{"compound": "orthorhombic Al₆Re", "space_group": "Cmcm", "method": "r2SCAN+rVV10", "unit cell volume (Z = 4) [Å³]": 446.6, "volume per atom [Å³]": 15.95}
{"compound": "W2Re3Co3B4", "space_group": "Pm", "method": "DFT (PBE)", "unit cell volume [Å³]": 127.9, "number of atoms in the cell": 12, "volume per atom [Å³]": 10.66}
{"compound": "CdMgZn2S3Se", "space_group": "Cm", "method": "WC", "conventional cell volume (16 atoms) [Å³]": 354.0}
{"compound": "CaHf2O5", "space_group": "P21/c", "method": "r2SCAN meta-GGA", "cell volume (Z = 4) [Å³]": 353.9}
{"compound": "monoclinic Cu₂Mg₄Y₃", "space_group": "C2/m", "method": "r2SCAN meta-GGA", "unit cell volume [Å³]": 427.9, "number of atoms in the cell": 18, "volume per atom [Å³]": 23.77}
{"compound": "monoclinic ZrSSe", "space_group": "C2/m", "method": "r2SCAN+D3(BJ)", "cell volume V (Z = 4) [Å³]": 291.5, "volume per atom [Å³]": 24.29}
{"compound": "WMoC", "space_group": "P3m1", "method": "WC", "unit cell volume [Å³]": 37.05, "number of formula units Z": 1}
{"compound": "tetragonal IrMgLaSi₂", "space_group": "I4̄m2", "method": "r2SCAN meta-GGA", "unit cell volume [Å³]": 186.7, "number of formula units Z": 2}
{"compound": "PbZn4Se2Te3", "space_group": "I-4m2", "method": "PET-OMat-S (machine-learned potential)", "unit cell volume (Z = 2) [Å³]": 600.7}
{"compound": "LiBaSrMg2AlN4", "space_group": "P21/m", "method": "r2SCAN meta-GGA", "conventional cell volume (Z = 2) [Å³]": 285.4}
{"compound": "monoclinic Pt₂RhCoFe₈", "space_group": "C2/m", "method": "SevenNet-l3i5 (machine-learned potential)", "unit-cell volume (Z = 2) [Å³]": 302.2, "volume per atom [Å³]": 12.59}
{"compound": "orthorhombic Ni₂Fe₃Ta", "space_group": "Fmm2", "method": "DFT (PBEsol)", "cell volume V (Z = 4) [Å³]": 292.9}